Computed values

r2SCAN+rVV10 run on Nb3SiTe6 (space group Pnma, #62) finished: convex hull distance ΔE_hull = 0.0 meV atom⁻¹, E_coh = 4.58 eV atom⁻¹, total DOS at the Fermi energy = 0.35 per eV per atom, γ_bare = 8.3 mJ/(mol K²), crystal density = 6.81 g/cc, E_form (SOC) = -0.557 eV atom⁻¹; vs experiment: density 6.991 g/cm³ (orthorhombic, single crystal, calculated from X-ray cell)
r²SCAN run on SnHfPd2 (space group P4/mmm, #123) finished: convex hull distance ΔE_hull = 132 meV atom⁻¹, E_coh = 5.09 eV atom⁻¹, total DOS at the Fermi energy = 0.23 per eV per atom, γ_bare = 2.16 mJ/(mol K²), crystal density = 11.47 g/cc, E_form (SOC) = -0.628 eV atom⁻¹
PBEsol+DMFT run on GaAlFeTa6 (space group P-6, #174) finished: electronic specific heat coefficient C_el/T = 12.672 mJ/(mol K²)
r²SCAN run on InScY2S6 (space group R3, #146) finished: vibrational contribution to the entropy at 50 K = 30 J/(mol K), vibrational contribution to the entropy at 100 K = 97 J/(mol K), vibrational contribution to the entropy at 200 K = 220 J/(mol K), vibrational contribution to the entropy at 298 K = 307 J/(mol K), vibrational contribution to the entropy at 600 K = 474 J/(mol K), vibrational contribution to the entropy at 1000 K = 600 J/(mol K)